Computed values

Within r2SCAN, NaLi2LuP2 (No. 164) is found to have an enthalpy of formation of -1.03 eV/atom.

Within PBE, hafnon (HfSiO4) is found to have an enthalpy of formation of -3.19 eV/atom. In the lab, HfSiO4 (I41/amd) shows a formation enthalpy of -2050.6 kJ/mol (hafnon (zircon structure), 298 K, drop solution calorimetry).

Within r2SCAN, Nb5Si3B (No. 193) is found to have an enthalpy of formation of -0.75 eV/atom.

Within r2SCAN, monoclinic TlGaSe2 is found to have an enthalpy of formation of -0.69 eV/atom.

Within PBE, NdCr2B6 (Immm) is found to have an enthalpy of formation of -0.53 eV/atom.

Within PBE, Li3CoAl (No. 99) is found to have an enthalpy of formation of -0.14 eV/atom.

Within PET-MAD-S 1.6 (machine-learned potential), Ti2NbMoN4 (No. 65) is found to have an enthalpy of formation of -1.33 eV/atom.

Within r2SCAN, Sc2B2N (No. 166) is found to have an enthalpy of formation of -1.39 eV/atom.